DFT results

BaSn2Ge (I-42m, tetragonal) / MACE-MPA-0 (machine-learned potential) / unit cell volume (32 atoms) 964.0 Å³
Zr2Mn3Ni (R-3m, rhombohedral) / r2SCAN / unit cell volume (hexagonal axes, Z = 3) 287.3 Å³
YTiGe (P4/nmm, tetragonal) / HSE06 / conventional cell volume (6 atoms) 125.4 Å³
Li2MgPd2In2 (R-3m, rhombohedral) / r2SCAN / cell volume V (hexagonal axes, 21 atoms) 357.2 Å³ / volume per atom 17.01 Å³
tetragonal SrTiO3 / r2SCAN / cell volume V (Z = 4) 238.3 Å³
YScAlN3 (Imm2, orthorhombic) / PBEsol / unit cell volume 137.2 Å³ / number of formula units Z 2 / volume per atom 11.44 Å³
K2CdGeS4 (I-4, tetragonal) / SCAN+rVV10 / volume of the unit cell (Z = 2) 419.0 Å³
Pt2CuAl6 (I4/mmm, tetragonal) / EAM (force field) / unit-cell volume (Z = 2) 305.0 Å³